Simulation summary

formula; space group; theory; remark; result
Sn2TeSe4S2; No. 5; r2SCAN+rVV10; -; unit-cell volume (Z = 2) 467.6 Å³
Zr3PtNi2Zn3; P-62m; r2SCAN+rVV10; -; conventional cell volume (Z = 1) 143.5 Å³
PbTiO3; Amm2; DFT-LDA; -; "unit cell volume 118.8 Å³; number of formula units Z 2"
EuPo; Fm-3m; HSE06 hybrid DFT; -; "unit-cell volume 308.2 Å³; number of atoms in the cell 8"
AlInSe3; No. 148; PET-OMAD-S (machine-learned potential); -; cell volume V (hexagonal axes, 30 atoms) 683.9 Å³
TcNbPbKO6; No. 216; HSE06 hybrid DFT; -; "unit-cell volume (Z = 4) 503.2 Å³; volume per atom 12.58 Å³"
Al2Ni3PdTi2; No. 156; GGA-PBEsol; -; "cell volume 108.6 Å³; number of formula units Z 1; volume per atom 13.58 Å³"
Hg4PbSe5; No. 44; DFT-LDA; -; "unit-cell volume 596.8 Å³; number of atoms in the cell 20"
PdPtMg2; No. 123; HSE06 hybrid DFT; -; "volume of the unit cell 62.40 Å³; number of atoms in the cell 4"
half-Heusler NiTiGe; No. 216; GGA-PBEsol; -; "unit cell volume 174.8 Å³; number of formula units Z 4"
Mg3TiPd4; P4/mmm; HSE06 hybrid DFT; -; cell volume (8 atoms) 127.9 Å³
Ge3Si5; Cmm2; r2SCAN meta-GGA; -; "conventional cell volume 336.0 Å³; number of formula units Z 2"
Mg2Ti2Pd; I4/mmm; PET-OMAD-S (machine-learned potential); -; "unit cell volume 177.2 Å³; number of atoms in the cell 10"
Nb3TaN4; No. 166; PET-OMat-S (machine-learned potential); -; "unit cell volume (hexagonal axes) 264.6 Å³; number of formula units Z 3; volume per atom 11.02 Å³"
rutile SnO2; -; RPBE; -; "cell volume 79.70 Å³; number of formula units Z 2"
CaTlCl3; No. 63; r2SCAN+rVV10; -; unit cell volume (Z = 4) 551.6 Å³
AlCu3Ag3; No. 160; EAM (force field); -; "unit cell volume (hexagonal axes) 317.6 Å³; number of atoms in the cell 21"
Sn5Zn3Ir2; No. 123; r2SCAN meta-GGA; -; "cell volume 201.2 Å³; number of formula units Z 1; volume per atom 20.12 Å³"
La2ZnPtO6; R-3; HSE06 hybrid DFT; -; "cell volume V (hexagonal axes) 374.0 Å³; number of atoms in the cell 30; volume per atom 12.47 Å³"
Al2MgGeN4; No. 121; OFR2; -; "cell volume V 177.4 Å³; number of formula units Z 2; volume per atom 11.09 Å³"
CoIrZrHf; No. 216; GGA-PBEsol; not the ground state; "unit cell volume (16 atoms) 263.2 Å³; volume per atom 16.45 Å³"
GaIrRhTi; No. 119; r2SCAN meta-GGA; -; "unit cell volume 113.4 Å³; number of formula units Z 2; volume per atom 14.17 Å³"
ZnMg2Cd3S4Se2; No. 156; DFT-LDA; -; cell volume (12 atoms) 286.5 Å³
AlAsSe3; No. 36; rev-vdW-DF2; -; "unit-cell volume 455.4 Å³; number of formula units Z 4"